DFT results

Ge<sub>4</sub>STe<sub>3</sub> (space group P2/c), conduction electrons
functional: r²SCAN with spin–orbit coupling
remark: The undoped crystal's own electrons and holes change the coefficient by 10 μV/K or more up to 10¹⁹ per cm³ at 600 K and up to 10²⁰ at 900 K, and the second set's often at heavier doping and lower temperature too. Those values, of which some even have their sign reversed, hang on the gap, and on giving electrons and holes the same relaxation time. r2SCAN usually makes a gap too narrow. HSE06 gives these bands a gap of 0.65 eV
maximum power factor divided by relaxation time at room temperature: 33 ×10¹⁰ W/(m K² s)
maximum power factor divided by relaxation time at 600 K: 99 ×10¹⁰ W/(m K² s)
maximum power factor divided by relaxation time at 900 K: 160 ×10¹⁰ W/(m K² s)

InCrCl6 (space group C2)
functional: r²SCAN+U+rVV10 shifted to the HSE06 gap
n(589 nm, E ⊥ ab): 1.90
refractive index for 589 nm light polarised at an angle of 14° to the a-axis: 1.95
n (λ = 589 nm, E at 14° to b): 1.95

Ti2CF2 (space group P-3m1)
functional: r²SCAN+rVV10
bulk modulus B: 87 GPa

IGZO (InGaZnO<sub>4</sub>) (space group P2/m), Mg<sub>Zn</sub>-Zn<sub>Ga</sub> complex, an ordered alloy
functional: r²SCAN
E<sub>bind</sub> for Mg<sub>Zn</sub><sup>0</sup> + Zn<sub>Ga</sub><sup>0</sup> ⇌ (Mg<sub>Zn</sub>–Zn<sub>Ga</sub>)<sup>0</sup> (positive = bound): 0.02 eV
E<sub>bind</sub> for Mg<sub>Zn</sub><sup>0</sup> + Zn<sub>Ga</sub><sup>-1</sup> ⇌ (Mg<sub>Zn</sub>–Zn<sub>Ga</sub>)<sup>-1</sup> (positive = bound): 0.04 eV

CuNaS<sub>4</sub>Sm<sub>2</sub> (space group Cmcm)
functional: r²SCAN
ΔH<sub>f</sub>: -1.85 eV/atom

C<sub>18</sub>H<sub>15</sub>N<sub>5</sub>O (space group P-1)
functional: r²SCAN+rVV10
E_above_hull: 200 meV per atom
E<sub>coh</sub>: 5.20 eV/atom
theoretical density: 1.43 g cm⁻³

Ti4InC2P (space group P-6m2)
functional: OFR2
mean atomic volume: 13.7 Å³ per atom

Mg<sub>4</sub>Pt<sub>3</sub> (space group R-3m)
functional: r²SCAN
average QTAIM charge of Mg: 1.59 e
average QTAIM charge of Pt: -2.12 e